DFT results

NaLiMn(CO3)(PO4) (space group P21) | HSE | largest unsigned sphere-projected magnetic moment among manganese sites 3.34 μ_B
FeF2·2H2O (space group C2/m) | HSE | largest unsigned sphere-projected magnetic moment among iron sites 3.49 μ_B
Fe2MnBa3O8 (space group P-3m1) | HSE | largest unsigned sphere-projected magnetic moment among iron sites 3.58 μ_B | largest unsigned sphere-projected magnetic moment among manganese sites 3.00 μ_B | largest unsigned sphere-projected magnetic moment among oxygen sites 0.25 μ_B
MnTlLi2Cl6 (space group P-1) | HSE | largest unsigned sphere-projected magnetic moment among manganese sites 3.77 μ_B